With DFT-r2SCAN, we obtain for 24R-silicon carbide [R3m, #160] a Fröhlich α (electrons) of 0.454, a polaron binding energy for electrons of 55 meV, an electron polaron effective mass of 0.58 m₀ and a mean LO phonon frequency ω_LO of 121 meV. Calculations on Rb₂Se₂ [P6̄2m, #189] with r2SCAN+rVV10 and r2SCAN yield a Fröhlich α (electrons) of 2.77, a polaron binding energy for electrons of 44 meV, a dimensionless Fröhlich hole–phonon coupling constant of 5.41, a polaronic binding energy of a hole of 89 meV and a mean LO phonon frequency ω_LO of 15 meV. Calculations on KCN₇ (potassium 5-azidotetrazolate) [P2₁/c, #14] with DFT-r2SCAN yield a Fröhlich α (electrons) of 12.2 and a mean LO phonon frequency ω_LO of 21 meV. Calculations on Ba₇In₂Se₆F₈ [C2/m, #12] with DFT-r2SCAN yield a Fröhlich α (electrons) of 2.63, a polaron binding energy for electrons of 66 meV, an electron polaron effective mass of 0.74 m₀, a dimensionless Fröhlich hole–phonon coupling constant of 5.11, a polaronic binding energy of a hole of 134 meV and a mean LO phonon frequency ω_LO of 24 meV. With r2SCAN+rVV10 and r2SCAN, we obtain for LaPS₄ [I4₁/acd, #142] a Fröhlich α (electrons) of 3.12, a polaron binding energy for electrons of 99 meV and a mean LO phonon frequency ω_LO of 30 meV. With DFT-r2SCAN, we obtain for ordered Mg₀.₇₅Zn₀.₂₅S [P4̄3m, #215] a Fröhlich α (electrons) of 0.822, a polaron binding energy for electrons of 41 meV, an electron polaron effective mass of 0.31 m₀, a dimensionless Fröhlich hole–phonon coupling constant of 1.92, a polaronic binding energy of a hole of 98 meV and a hole polaron effective mass of 2.2 m₀. With DFT-r2SCAN, we obtain for Ba₆HfO₈ [Fm3̄m, #225] a Fröhlich α (electrons) of 2.92, a polaron binding energy for electrons of 162 meV, an electron polaron effective mass of 1.1 m₀, a dimensionless Fröhlich hole–phonon coupling constant of 4.61, a polaronic binding energy of a hole of 263 meV and a hole polaron effective mass of 5.8 m₀. With DFT-r2SCAN, we obtain for NaBS₂ (sodium metathioborate) [R3̄c, #167] a Fröhlich α (electrons) of 5.53, a dimensionless Fröhlich hole–phonon coupling constant of 3.58, a polaronic binding energy of a hole of 92 meV, a hole polaron effective mass of 2.0 m₀ and a mean LO phonon frequency ω_LO of 25 meV.